Calculated properties

Crystal  Symmetry  System  expt.  Functional  Result
rhombohedral zinc telluride (ZnTe)  #160  -  ZnTe (cubic, F-43m): heat capacity = 51 J/(mol K) (300 K); ZnTe (sphalerite, F-43m): linear thermal expansion coefficient = 8.19 10⁻⁶/K (300 K); ZnTe (zincblende, F-43m): Grüneisen parameter = 0.07 (low-temperature limit, from thermal expansion), standard entropy = 18.68 cal/(mol K) (298 K)  PET-OMAD-S (machine-learned potential)  mean linear thermal expansion coefficient at 300 K 8.011 10⁻⁶/K; mean Grüneisen parameter at 300 K 0.828; heat capacity at constant pressure at 300 K 48.34 J/(mol K); entropy at 298.15 K 81.84 J/(mol K)
cubic Ag2InTi  #225  -  -  DFT (PBEsol)  lowest optical phonon at the zone centre (negative if imaginary) 112.2 cm⁻¹; mean linear thermal expansion coefficient at 300 K 14.28 10⁻⁶/K; mean Grüneisen parameter at 300 K 2.205; heat capacity at constant pressure at 300 K 100.76 J/(mol K); entropy at 298.15 K 166.20 J/(mol K)
cubic HoLiMgTh  #216  -  -  PET-OMat, quasi-harmonic to first order, at constant pressure (on a structure that the potential relaxed and DFT didn't)  heat capacity at constant pressure at 300 K by a learned potential 94.8 J/(mol K)
monoclinic GeIr2Se3  #4  element: Ge  -  r2SCAN+rVV10, harmonic  ratio of the lowest phonon gap's upper edge to its lower (1 if there is no gap) by r2SCAN 1.05; zero-point energy by r2SCAN 35.5 meV per atom; vibrational entropy at 298 K by r2SCAN 177.0 J/(mol K); mean frequency of Ge's vibrations by r2SCAN 218 cm⁻¹; mean force constant of Ge by r2SCAN 218 N/m; root-mean-square displacement of Ge along one axis at 0 K by r2SCAN 0.0348 Å
trigonal CSi7  #156  -  -  DFT (PBEsol)  lowest optical phonon at the zone centre (negative if imaginary) 77.80 cm⁻¹; heat capacity at constant pressure at 300 K 156.16 J/(mol K)
rocksalt silver chloride (AgCl)  -  under 2 GPa  AgCl (Fm-3m) at ambient pressure: Grüneisen parameter = 2.12 (derived from expansion, compressibility and heat capacity), heat capacity = 50.79 J/(mol K) (298 K); AgCl (chlorargyrite, Fm-3m) at ambient pressure: standard entropy = 96.25 J/(mol K) (298 K); AgCl (cubic, Fm-3m) at ambient pressure: linear thermal expansion coefficient = 30 10⁻⁶/K  PET-OMAD-S (machine-learned potential)  mean linear thermal expansion coefficient at 300 K 20.32 10⁻⁶/K; mean Grüneisen parameter at 300 K 1.907; heat capacity at constant pressure at 300 K 50.22 J/(mol K); entropy at 298.15 K 93.22 J/(mol K)
half-Heusler InLiSn  #216  -  -  PET-OMAD-S (machine-learned potential)  lowest optical phonon at the zone centre (negative if imaginary) 148.1 cm⁻¹; mean linear thermal expansion coefficient at 300 K 20.88 10⁻⁶/K; mean Grüneisen parameter at 300 K 1.507; heat capacity at constant pressure at 300 K 73.35 J/(mol K); entropy at 298.15 K 118.98 J/(mol K)
anatase TiO2  I41/amd  at 5 GPa  TiO2 (anatase, I41/amd) at ambient pressure: linear thermal expansion coefficient = 10.2 10⁻⁶/K (polycrystal), heat capacity = 56.7 J/(mol K) (298 K), standard entropy = 49.92 J/(mol K) (298 K); TiO2 (rutile, P42/mnm) at ambient pressure: Grüneisen parameter = 1.3 (298 K)  PET-OMAD-S (machine-learned potential)  lowest optical phonon at the zone centre (negative if imaginary) 140.2 cm⁻¹; mean linear thermal expansion coefficient at 300 K 1.503 10⁻⁶/K; mean Grüneisen parameter at 300 K 0.297; heat capacity at constant pressure at 300 K 55.29 J/(mol K); entropy at 298.15 K 51.18 J/(mol K)